{"formula": "K3NpPu3S8", "sg": "R-3m", "xc": "r2SCAN+rVV10", "effective mass of electrons [mₑ]": 3.70}
{"formula": "Li2Se2O7", "sg": "Pnma", "xc": "r2SCAN", "effective mass of electrons [mₑ]": 0.81}
{"formula": "K3Tl2AuO2Te", "sg": "P-4m2", "xc": "r2SCAN", "effective mass of electrons [mₑ]": 0.58}
{"formula": "C22H32O4", "sg": "P-1", "xc": "rVV10", "effective mass of electrons [mₑ]": 1.03}
{"formula": "CsScO2", "sg": "P4/nmm", "xc": "LAK", "effective mass of electrons [mₑ]": 1.13}
{"formula": "C5FeTe5", "sg": "C2/c", "xc": "HSE06", "effective mass of electrons [mₑ]": 1.86}
{"formula": "C4H12Ag2N4O8Pt", "sg": "P2_1/c", "case": "pressure: 1.5 GPa", "xc": "r2SCAN+D3(BJ)", "effective mass of electrons [mₑ]": 1.98}
{"formula": "InGaS3", "sg": "Cmc2_1", "xc": "r2SCAN+rVV10", "effective mass of electrons [mₑ]": 0.26}
{"formula": "tungsten oxytetrabromide (WOBr4)", "sg": "I4/m", "xc": "r2SCAN+rVV10", "effective mass of electrons [mₑ]": 1.20}
{"formula": "cadmium stannate (Cd2SnO4)", "sg": "Fddd", "xc": "SG4", "effective mass of electrons [mₑ]": 0.13, "measured": "Cd2SnO4 (phase not stated): electron mass = 0.34 m_e (film, 298 K, degenerate n-type, sputtered, method of four coefficients)"}
{"formula": "Ga2SeS", "sg": "P2/m", "case": "under uniaxial strain of -0.5% in the [010] direction", "xc": "AK13", "effective mass of electrons [mₑ]": 0.49}
{"formula": "calcium molybdate (CaMoO4)", "sg": "I4_1/a", "case": "pressure: 16 GPa", "xc": "r2SCAN", "effective mass of electrons [mₑ]": 3.48}